crystal; symmetry; functional; n-type DOS effective mass [mₑ]; electron effective density of states (Nc) at 300 K [cm^-3]; separation between the lowest conduction band and the next one of the same spin [eV]; energy separation to the opposite-spin conduction band minimum [eV]; effective hole mass [mₑ]; hole DOS mass m_dh [mₑ]
trigonal KNaWCl6; P-31c; r2SCAN+U+rVV10; 1.6; 5.3e+19; 0.00; 0.99; 4.3; 4.2